CaYCd2 (Fm-3m) by r²SCAN+SOC -> D(E) averaged from about 0.2 eV below to about 0.2 eV above EF 0.553 states/eV per atom, average Fermi velocity 6.019 10⁵ m/s
La3Au4Si4 (Immm, #71) by r²SCAN -> cell volume per atom 21 Å^3/atom
ZnMnGa4Se8 (P-4, #81), at 600 K by r²SCAN+rVV10 -> 100 × F_cubic/F_harmonic at classical thermal displacements 25, four-phonon percentage of the total scattering rate of heat-carrying phonons 14, coherence contribution to lattice thermal conductivity in percent 5
Tl2ThAs2O6 (C2/m) by r²SCAN+rVV10 -> 5f orbital population per Th atom (occupied states) 0.7, DOS-weighted average of E − E_VBM over occupied Th 5f states -3.05 eV, 4s orbital population per As atom (occupied states) 1.2, DOS-weighted average of E − E_VBM over occupied As 4s states -7.47 eV, 4p orbital population per As atom (occupied states) 1.8, DOS-weighted average of E − E_VBM over occupied As 4p states -4.22 eV
ordered Ge0.25Si0.75 (P-4m2, #115) by r²SCAN+rVV10 -> crystallographic density Dx 3.16 g/cm^3, energy above the convex hull of competing phases 7 meV atom⁻¹, atomization energy per atom 4.62 eV/atom
Bi3SbSeTe5 (R3m, #160), +3% biaxial strain in the (0001) plane by rev-vdW-DF2 -> cell volume per atom 34 Å^3/atom
LaIrIn2Te (P4/mmm, #123) by r²SCAN+rVV10 -> E_form -0.8 eV/atom
NpMoO4(OH)2 (P-1, #2), 237Np Mössbauer spectrum by r²SCAN -> δ(Np) relative to NpAl2 -31 mm/s
GaTe monolayer on a Rh (110) electrode by r²SCAN+rVV10 (remark: the sheet didn't stay whole) -> unrelaxed W_sep 2.05 J m⁻², sheet-to-surface distance 2.01 Å, WF of the contact 4.54 eV
Ca11Al14O32 (C2, #5), holes by r²SCAN with spin–orbit coupling (remark: The holes are so heavy that they may hop rather than move in bands, which the calculation assumes) -> (S²σ/τ)_max at T = 300 K 0.19 ×10¹⁰ W/(m K² s), (S²σ/τ)_max at T = 600 K 0.13 ×10¹⁰ W/(m K² s), (S²σ/τ)_max at T = 900 K 0.21 ×10¹⁰ W/(m K² s)
Y2NiCu3Ga4 (P-4m2, #115) by r²SCAN -> plasma frequency 5.21 eV, r.m.s. Fermi speed 5.90 ×10⁵ m/s, ρλ 11.0 ×10⁻¹⁶ Ω m², smallest principal plasma frequency 4.11 eV, ωp,max 5.67 eV, resistivity scaling figure of merit ρλ for the best axis 9.21 ×10⁻¹⁶ Ω m²
Cu6Zn6In (Immm, #71) by r²SCAN -> plasma frequency 5.62 eV, r.m.s. Fermi speed 9.41 ×10⁵ m/s, ρλ 15.5 ×10⁻¹⁶ Ω m², smallest principal plasma frequency 5.05 eV, ωp,max 6.09 eV, resistivity scaling figure of merit ρλ for the best axis 13.8 ×10⁻¹⁶ Ω m²